First-principles data

crystal; space group; functional; result
CdHf; #129; MACE-MPA-0 (machine-learned potential); "unit cell volume 87.98 Å³; number of formula units Z 2; volume per atom 22.00 Å³"
MoGd2LiO6; #12; r²SCAN+U; "unit cell volume 238.4 Å³; number of atoms in the cell 20"
BaPtCd3; I4mm; DFT (LDA); "unit cell volume 239.7 Å³; number of formula units Z 2"
Sn3InAu2; #115; optB88-vdW; "unit cell volume 154.8 Å³; number of atoms in the cell 6; volume per atom 25.81 Å³"
PdP3O9; #2; DFT-r2SCAN; "unit cell volume 363.2 Å³; number of formula units Z 2"
CrAgRb2Cl6; #164; r²SCAN+U+rVV10; "unit cell volume 266.4 Å³; number of atoms in the cell 10; volume per atom 26.64 Å³"
K3NbO4; P2/c; r²SCAN+rVV10; unit cell volume (Z = 2) 252.3 Å³
RbNaSr2Ir6Si6; P4mm; r²SCAN+rVV10; "unit cell volume 314.2 Å³; number of formula units Z 1; volume per atom 19.64 Å³"
Pb2CsF5; #119; PBE0; "unit cell volume 355.8 Å³; number of atoms in the cell 16; volume per atom 22.24 Å³"
GaSr3N3; #176; PBE+D3(BJ); "unit cell volume 265.7 Å³; number of atoms in the cell 14"
M'-TaYO4; #13; MACE-MPA-0+D3(BJ) (machine-learned potential); unit cell volume (12 atoms) 149.3 Å³
GaTmO3; #194; DFT-r2SCAN; "unit cell volume (10 atoms) 119.6 Å³; volume per atom 11.96 Å³"
Nb4TaHfB8; #12; DFT-PBEsol; unit cell volume (28 atoms) 291.1 Å³
AgCu2Sn; Pm; DFT-r2SCAN; unit cell volume (8 atoms) 126.4 Å³
Ti2Co5GaB2; P4/mbm; DFT-r2SCAN; "unit cell volume (20 atoms) 208.8 Å³; volume per atom 10.44 Å³"
InGaAl5As7; R3m; PET-OMAD-S (machine-learned potential); "unit cell volume (hexagonal axes) 991.2 Å³; number of formula units Z 3"